First-principles data

crystal; space group; method; remark; result
Li2BaSnS4; I-42m; r2SCAN+rVV10; -; total spin moment 0.00 μB per formula unit
ErSeI; Pmmn; MS-B86bl; not the ground state; magnetic moment 2.99 μB per formula unit
Ti6CoSn2; P-62m; DFT (r2SCAN); -; total spin moment per formula unit 0.00 μB
Zr2VFe3; P63/mmc; DFT (r2SCAN); doubtful; magnetic moment 3.78 μB per formula unit
La(CN)3; Fm-3m; r2SCAN+rVV10; -; net moment 0.00 μB/formula unit
Al2Se3; Cc; DFT (r2SCAN); -; magnetic moment 0.00 μB per formula unit
rhombohedral BiFeO3; R3c; DFT (PBE); -; net moment per formula unit 0.00 μB
Sb2O3; C2/m; r2SCAN+rVV10; -; total spin moment 0.00 μB/formula unit
LuBiCl6; P2_1/m; r2SCAN+rVV10; -; magnetic moment 0.00 μB/formula unit
VCrFe4Pt18; I4/mmm; DFT (r2SCAN); not the ground state; net magnetisation per formula unit 23.96 μ_B
CrB-type LaGa; -; DFT (r2SCAN); -; total spin moment 0.09 μB per formula unit
Ba3(BO3)P; P6_3/mmc; DFT (r2SCAN); -; net magnetic moment 0.00 μB/formula unit
InB; P-1; DFT (r2SCAN); -; net magnetic moment 0.00 μB per formula unit
Cd2MnPN4; Fmm2; DFT (r2SCAN); -; total magnetic moment 0.00 μB/formula unit
LiCa3VO6; R-3c; DFT (r2SCAN); -; net moment 0.00 μB/formula unit
Sc2WN4; P2_1/m; DFT (r2SCAN); -; magnetic moment 0.00 μB per formula unit
Ni2O3; C2/m; r2SCAN+U; -; net magnetic moment 0.00 μB per formula unit
Ba2SnRuO6; Fm-3m; DFT (r2SCAN); -; total magnetic moment per formula unit 0.00 μB
Mn2PtNi9; P-3m1; HSE12; another spin order may be lower; net magnetic moment 16.35 μB per formula unit
CoNiZnGa5; Pmn21; r2SCAN+rVV10; -; magnetic moment 0.00 μB/formula unit
InSnSbTe; R3m; r2SCAN+rVV10; -; net magnetic moment 0.00 μB per formula unit
TlLuBi2O4I2; P4/mmm; r2SCAN+rVV10; -; net magnetisation per formula unit 0.00 μ_B
LaTe5; P4/nmm; r2SCAN+rVV10; -; total magnetic moment 0.00 μB/formula unit
Ba3Y2TcO9; P-3m1; DFT (r2SCAN); -; total spin moment 1.00 μB/formula unit